| formula | space group | method | remark | result |
|---|---|---|---|---|
| AlZnMg2 | P4mm | r2SCAN meta-GGA | - | cell volume V 73.47 Å³; number of atoms in the cell 4; volume per atom 18.37 Å³ |
| Cs2AgFeCl6 | Fm-3m | r2SCAN+U+rVV10 | - | cell volume V (Z = 4) 1058 Å³ |
| SnWSe4 | P3m1 | DFT-LDA | - | cell volume V (6 atoms) 133.3 Å³; volume per atom 22.22 Å³ |
| zinc-blende BiIn | - | WC | - | cell volume V 308.2 Å³; number of formula units Z 4 |
| rock-salt SnSb | Fm-3m | DFT (PBE) | - | cell volume V (Z = 4) 236.2 Å³; volume per atom 29.52 Å³ |
| Ga3As2Sb | P3m1 | r2SCAN meta-GGA | - | cell volume V (12 atoms) 297.6 Å³ |
| MnFeIr2Co2In2 | P-4m2 | DFT (PBEsol) | - | cell volume V 112.6 Å³; number of formula units Z 1 |
| V4CoRh5Pt2 | C2/m | DFT (PBEsol) | doubtful: it relaxed to a cell whose proportions differ from the given one's by over 8% | cell volume V (Z = 2) 316.7 Å³ |